First-principles data

According to DFT-HSE06, HoO(NO3) (space group Aem2) (remark: 4f levels left out) has a calculated band gap of 4.5 eV.

According to DFT-r2SCAN, Eu2MgNpO6 (space group P-1) has a formation energy from the elements of -3.2 eV per atom.

According to DFT-HSE06, YCd2SbO6 (space group R3) has a calculated lowest direct bandgap of 3.51 eV, a calculated energy gap including spin-orbit interaction of 3.50 eV and a calculated lowest direct bandgap including spin-orbit interaction of 3.50 eV.

According to DFT-r2SCAN, AgZnGaS3 (space group Cm) has an elastic modulus c11 of 120 GPa, an elastic modulus c12 of 41.0 GPa, an elastic modulus c13 of 56.2 GPa, an elastic modulus c22 of 110 GPa, an elastic modulus c23 of 53.8 GPa and an elastic modulus c33 of 112 GPa.